Computed values

Fe5Pt3 (Cmmm); GGA-PBEsol; theoretical density: 13.84 g/cm³; signed distance to the hull of all other phases (positive above): 56 meV per atom; N(E_F): 0.89 per eV per atom
amorphous Co80Ta20; r²SCAN (remark: a learned potential made the glass); density (d): 11.332 g/cm³; E_form: 0.061 eV/atom
K2SnH5F (I4mm); r²SCAN; theoretical density: 2.625 g/cm³; average nearest-neighbour interatomic distance: 2.089 Å; unit-cell parameter a: 5.620 Å; unit cell dimension c: 8.851 Å; ⟨d_NN⟩ (K site, 12-fold coordination): 2.925 Å
HfRh6Au2 (Immm); r²SCAN; theoretical density: 14.50 g/cm³; average nearest-neighbour interatomic distance: 2.721 Å; unit-cell parameter a: 3.882 Å; lattice constant b: 8.372 Å; unit cell dimension c: 8.384 Å; ⟨d_NN⟩ (Hf site, 12-fold coordination): 2.754 Å
BaHfWO6 (P212121); r²SCAN; theoretical density: 7.68 g/cm³; signed distance to the hull of all other phases (positive above): 44 meV per atom; cohesive energy of the solid: 6.85 eV/atom
L10 iron platinum (P4/mmm); r²SCAN; theoretical density: 14.98 g/cm³; signed distance to the hull of all other phases (positive above): -49 meV per atom; cohesive energy of the solid: 5.51 eV/atom; N(E_F): 0.62 per eV per atom [observed: FePt (tetraferroplatinum, tetragonal, P4/mmm): density = 15.16 g/cm³]
CuTaO3 (R-3c); r2SCAN+U+rVV10; theoretical density: 8.85 g/cm³
Zr4Fe7Ge6 (Im-3m), +4.5% biaxial strain parallel to (001); r²SCAN; theoretical density: 7.324 g/cm³; average nearest-neighbour interatomic distance: 2.592 Å; longest Fe bond length in the first coordination shell: 2.591 Å; out-of-plane strain ε_⊥ for the (001) orientation: -5.174 %
double perovskite Ba2CdWO6; r²SCAN; theoretical density: 7.574 g/cm³; average nearest-neighbour interatomic distance: 2.162 Å; unit-cell parameter a: 8.363 Å; ⟨d_NN⟩ (Cd site, 6-fold coordination): 2.262 Å
amorphous SiO2–P2O5–B2O3 (84.4 mol% SiO2, 9.2 mol% P2O5, 6.4 mol% B2O3); r2SCAN+rVV10 (remark: a learned potential made the glass); mass per unit volume: 2.25 g/cm³
Li2La2Pr4Ga (Amm2); r²SCAN; theoretical density: 5.30 g/cm³; signed distance to the hull of all other phases (positive above): 109 meV per atom; N(E_F): 0.91 per eV per atom
Ca2Pt2Ga (C2/c); r²SCAN; theoretical density: 8.50 g/cm³; signed distance to the hull of all other phases (positive above): -59 meV per atom; cohesive energy of the solid: 4.73 eV/atom; N(E_F): 0.30 per eV per atom